Calculated properties

1. CaGe3S4 (Pm), +2.4% biaxial strain in the (010) plane: evGW0@r2SCAN calculated VBM–CBM gap 1.19 eV
2. Cu$_{2}$SnP$_{2}$ (P$\bar{3}$m1): HSE06 hybrid DFT calculated VBM–CBM gap 0.00 eV
3. TlCrSnS$_{4}$ (Pm): HSE06 hybrid DFT calculated VBM–CBM gap 1.23 eV
4. Co3SiH (Pm-3m): r2SCAN meta-GGA calculated VBM–CBM gap 0.00 eV